Calculated properties

[PET-OMat-S+D3(BJ) (machine-learned potential)] C6H3Cl2NO2 [P21/m]: volume of the unit cell = 352.3 Å³, number of atoms in the cell = 28
[GGA-PBEsol] GaAlN₂ [Pna2₁]: cell volume = 174.6 Å³, number of formula units Z = 4
[r²SCAN+D3(BJ)-ATM] kesterite Cu₂ZnGeTe₄: cell volume V (Z = 2) = 428.7 Å³, volume per atom = 26.79 Å³
[HSE] NiZnAs [P4/nmm]: volume of the conventional unit cell (6 atoms) = 86.08 Å³
[GGA-PBEsol] Lu₃As₂S [P3̄m1]: unit-cell volume = 126.0 Å³, number of atoms in the cell = 6
[r²SCAN] pyrite-type ZnSe₂: conventional cell volume (12 atoms) = 251.0 Å³
[r²SCAN] LuMn₃CoB [P6/mmm]: unit cell volume (Z = 2) = 165.0 Å³
[r²SCAN+rVV10] SnOBr₂ [Immm]: unit cell volume = 191.0 Å³, number of formula units Z = 2